Computed values

According to r2SCAN, NaPdF3 in P21/m has a hull distance of 19 meV atom⁻¹, an E_coh of 3.60 eV atom⁻¹ and a crystallographic density Dx of 4.41 g/cm3.
According to r2SCAN+U, MnPaTiO6 in C2/c has a hull distance of 195 meV atom⁻¹, a crystallographic density Dx of 6.52 g/cm3 and a formation enthalpy with spin-orbit coupling of -3.018 eV atom⁻¹.
According to r2SCAN, NaTmP2O7 in C2 (remark: 4f levels left out) has a hull distance of 18 meV atom⁻¹ and a crystallographic density Dx of 4.36 g/cm3.
According to r2SCAN+rVV10, Cs5SiAs3 in Pnma has a hull distance of 0.0 meV atom⁻¹, an E_coh of 2.62 eV atom⁻¹ and a crystallographic density Dx of 4.47 g/cm3.
According to r2SCAN+rVV10, K3CeSc3Se8 in R-3m has a hull distance of 27 meV atom⁻¹, an E_coh of 4.63 eV atom⁻¹ and a crystallographic density Dx of 4.06 g/cm3.
At the r2SCAN+rVV10 level, Cs3PmTm2S6 in C2/m (remark: 4f levels left out) shows a hull distance of 7 meV atom⁻¹ and a crystallographic density Dx of 5.20 g/cm3.
At the r2SCAN+rVV10 level, C8H7IO in Cc shows a hull distance of 192 meV atom⁻¹, an E_coh of 4.94 eV atom⁻¹, a crystallographic density Dx of 2.16 g/cm3 and a formation enthalpy with spin-orbit coupling of -0.094 eV atom⁻¹.
At the r2SCAN+rVV10 level, Rb2AsCl5 in I4mm shows a hull distance of 23 meV atom⁻¹, an E_coh of 3.03 eV atom⁻¹ and a crystallographic density Dx of 2.94 g/cm3.
According to r2SCAN+rVV10, PbPdBr6 in C2/c has a hull distance of 8 meV atom⁻¹, an E_coh of 2.64 eV atom⁻¹, a crystallographic density Dx of 5.64 g/cm3 and a formation enthalpy with spin-orbit coupling of -0.543 eV atom⁻¹.
At the r2SCAN level, CsBiCr2O8 in P-3 shows a hull distance of 0.0 meV atom⁻¹, an E_coh of 4.57 eV atom⁻¹, a crystallographic density Dx of 4.23 g/cm3 and a formation enthalpy with spin-orbit coupling of -1.797 eV atom⁻¹.
At the r2SCAN+U level, Na2Fe(CO3)(PO4) in P21/m shows a hull distance of 3 meV atom⁻¹ and a crystallographic density Dx of 2.84 g/cm3.
At the r2SCAN+U level, SrFePoO6 in C2 shows a hull distance of 71 meV atom⁻¹, a crystallographic density Dx of 5.71 g/cm3 and a formation enthalpy with spin-orbit coupling of -1.495 eV atom⁻¹.
At the r2SCAN level, boron subarsenide (B6As) in R-3m shows a hull distance of 0.0 meV atom⁻¹, an E_coh of 5.93 eV atom⁻¹ and a crystallographic density Dx of 3.59 g/cm3. Measurements on it find a density of 3.59 g/cm³ (boron carbide type, rhombohedral, 300 K, pycnometric).
At the r2SCAN level, CrAlP in I4mm shows a hull distance of 208 meV atom⁻¹, an E_coh of 3.80 eV atom⁻¹ and a crystallographic density Dx of 5.00 g/cm3.
According to r2SCAN+U, CsFeSbF6 in P1 has a hull distance of 82 meV atom⁻¹, a crystallographic density Dx of 4.14 g/cm3 and a formation enthalpy with spin-orbit coupling of -2.598 eV atom⁻¹.
According to r2SCAN, Rb3Na2PuF9 in P-3m1 has a hull distance of 51 meV atom⁻¹, an E_coh of 4.30 eV atom⁻¹, a crystallographic density Dx of 4.44 g/cm3 and a formation enthalpy with spin-orbit coupling of -3.276 eV atom⁻¹.